Calculations on the molybdenum silicide MoSi (space group Pnma, #62) with DFT (r2SCAN) (remark: doubtful: the average over energy may be far from the value at the Fermi level itself, and can even change the other way) yield an electronic density of states near the Fermi level (within about 0.4 eV) of 0.404 states/eV per atom.
With DFT (PBEsol), we obtain for the Pd-Ni-Cu-In compound PdNiCuIn2 (space group P3m1, #156) an electronic density of states near the Fermi level (within about 0.4 eV) of 0.509 states/eV per atom.
Calculations on the Nb-Cu-Al compound Nb2CuAl3 (space group P63/mmc, #194) with DFT (r2SCAN) yield an electronic density of states near the Fermi level (within about 0.4 eV) of 0.316 states/eV per atom.
Calculations on Hf4TaW3Si4 (space group I-42m) (-0.75% biaxial strain in the (001) plane) with DFT (PBEsol) yield an electronic density of states near the Fermi level (within about 0.4 eV) of 0.474 states/eV per atom, an energy relative to the unstrained structure of 2.423 meV atom⁻¹ and an average in-plane normal stress (+ tensile, − compressive) of -3.236 GPa.